We ran HISS on CaYIr2Ga in Imm2 and found that its minimum optical phonon frequency ω_min at the Γ point (imaginary modes negative) is 94.85 cm-1.
We ran GGA-PBEsol on ordered MgS₀.₂₅Se₀.₇₅ in Pm3̄m and found that its minimum optical phonon frequency ω_min at the Γ point (imaginary modes negative) is 80.41 cm-1, its mean phonon thermal conductivity κph at a temperature of 300 K is 8.646 W/(m K) and its directionally averaged lattice thermal conductivity at 300 K without isotope scattering is 8.802 W/(m K).
We ran HSE on Ir7 Sn1 in Fm3̄m and found that its minimum optical phonon frequency ω_min at the Γ point (imaginary modes negative) is 98.62 cm-1.
When Gd2S3-type Sc2O3 in Pnma is calculated with r²SCAN+D3(BJ)-ATM, the minimum optical phonon frequency ω_min at the Γ point (imaginary modes negative) is 98.74 cm-1, the mean clamped-ion dielectric constant is 5.155 and the long-wavelength refractive index n∞ averaged over polarisation directions is 2.270. Experimentally, Sc2O3 (Ia-3) has an electronic permittivity of 4 (from n squared). Experimentally, Sc2O3 (cubic, Ia-3) has a refractive index of 1.9943 (at 589 nm).